Formula	Symmetry	Case	Theory	Remark	Result
SrSn$_{2}$O$_{3}$	Pcca, no. 54	-	r²SCAN+rVV10	-	energy cost of exfoliation per unit area (ΔE$_{exf}$) 16.7 meV Å⁻²
BeCdSn$_{2}$P$_{4}$	I-4, no. 82	mobile holes (h⁺)	r²SCAN+SOC	-	thermopower S with 1e+18 carriers/cm³ at 600 K 590 uV/K; thermopower S with 1e+19 carriers/cm³ at 600 K 393 uV/K; thermopower S with 1e+20 carriers/cm³ at 600 K 213 uV/K; thermopower S with 1e+21 carriers/cm³ at 600 K 90 uV/K
LaMgGe$_{2}$	Pnma, no. 62	-	r²SCAN	-	small-sphere absorption in water over the 400–700 nm range 11 μm²/μm³; small-sphere absorption in water over the 700–1350 nm range 5.9 μm²/μm³
In$_{2}$Ga$_{2}$As$_{3}$Sb	Amm2, no. 38	-	PBEsol	-	Debye temperature Θ$_{D}$ from the average sound velocity 256.0 K
TmMgGa	P-62m, no. 189	-	r²SCAN	-	ρ$_{calc}$ 6.76 g/cm3; energy above the lowest-energy combination of other phases -41 meV atom⁻¹; density of states at the Fermi level 0.11 per eV per atom
HfZrO4	I41md	-	r²SCAN	-	mean Bader charge on hafnium atoms 2.75 e; mean Bader charge on zirconium atoms 2.72 e; mean Bader charge on oxygen atoms -1.37 e
C$_{12}$H$_{8}$CoN$_{2}$O$_{6}$	C2/c, no. 15	-	r²SCAN+rVV10	-	electron mass 19° off the [101] direction 3.9 m0; electron effective mass m$_{e}$* along the b direction 7.9 m0; electron mass 15° off the [10−1] direction 19 m0
Rh3Ga2Al2	R-3m	-	r²SCAN	-	real relative permittivity (n² − k²) at 633 nm -3.0; Im(ε) at 633 nm 18
Ir$_{7}$Fe$_{2}$	P-31m, no. 162	-	r²SCAN	not the ground state	total magnetic moment per atom 0.73 μB per atom
GeH$_{3}$BCl$_{5}$NSi	P2$_{1}$/m, no. 11	at 2 GPa	HSE12	-	calculated direct band gap 6.824 eV
Co$_{3}$In$_{2}$Ge	Cmmm, no. 65	-	HSE06	-	atomic volume 13.7 Å³/atom
K3Sr2PtO6	C2/m	-	r²SCAN	-	m$_{h}$ at 6° to [100] 2.2 m0; m$_{h}$* (6° from c*) 14 m0